{"formula": "trigonal ZrV2SiC4", "sg": "P3m1, trigonal", "case": "fixed ZrMo2SiC4 cell", "xc": "HSE06", "net magnetic moment [μB/atom]": 0.25}
{"formula": "K2NiF4-type strontium orthostannate", "sg": "I4/mmm, tetragonal", "case": "at a pressure of 1.5 GPa", "xc": "LAK", "hole mass (harmonic mean over directions) [m_e]": 1.406}
{"formula": "monoclinic Cd5B3O9F", "sg": "Cm, monoclinic", "case": "neutral vacancy on the B sublattice (VB) (site 2 of 2), supercell of 36 atoms", "xc": "HSE06", "computed gap between filled and empty levels [eV]": 2.310, "net spin moment of the cell [μB]": 1, "largest spin moment on one atom [μB]": 0.364}
{"formula": "orthorhombic ordered Ba0.5Sr0.5Al2O4", "sg": "Imm2, orthorhombic", "xc": "r²SCAN", "highest polar longitudinal frequency [cm-1]": 961}